Simulation summary

## tetragonal aluminum arsenide AlAs (#136)
r2SCAN results
ε$_s$: 9.9
expt.: AlAs (zincblende, F-43m): static permittivity = 10 (low frequency)

## MgScNO (P4/mmm)
PBEsol results
remark: doubtful: two programs disagree under PBEsol
ε$_s$: 38.1

## monoclinic strontium silver oxide SrAgO$_2$ (#12)
PBEsol results
remark: doubtful
ε$_s$: 19.1

## orthorhombic magnesium beryllium telluride MgBeTe$_2$ (#31)
r²SCAN and r²SCAN+rVV10 results
ε$_s$: 8.1

## Ba2SeF2 (I4/mmm)
PBEsol results
ε$_s$: 12.9

## Sr2Ca2Mg2P2BiSb (Cm)
PBEsol results
remark: doubtful
ε$_s$: 16.9

## CaLa2ZrO6 (R3), on the lattice of SrLa2ZrO6
r2SCAN results
ε$_s$: 23.5

## orthorhombic rhodium vanadium oxide RhVO$_4$ (#63)
r2SCAN results
ε$_s$: 9.7

## orthorhombic YLaO$_3$ (#62), pressure: 9 GPa
r2SCAN results
ε$_s$: 31.3
expt.: YLaO3 (Pnma): static permittivity = 29 (film, La2O3 and Y2O3 combined 1:1)

## K3Sc3Se2STe3 (Cm)
r2SCAN results
ε$_s$: 14.3

## rhombohedral SnInAlSrO$_6$ (#146), (11$\bar{2}$0) biaxial strain, ε = -2%
PBEsol results
ε$_s$: 9.4

## orthorhombic Ba$_2$GdC$_2$O$_6$F$_3$ (#60)
r²SCAN and HSE06 results
ε$_s$: 8.7